Computed values

Task: estimate the DFT-r2SCAN result for W₃Nb on an a-HfO₂ substrate (remark: a learned potential made the glass).
Answer: work function Φ of the detached electrode 3.897 eV and W_sep (unrelaxed) 2.970 J/m^2

Task: estimate the r²SCAN with HSE06 band edges result for a beryllium dopant on a boron site in rhombohedral Sr₆CaZr(BO₃)₆ (R3̄, No. 148).
Answer: (+/0) defect level above the top of the valence band 1.30 eV, (+/0) defect level below the bottom of the conduction band 4.78 eV, (0/-) defect level above the top of the valence band 1.42 eV and (0/-) defect level below the bottom of the conduction band 4.66 eV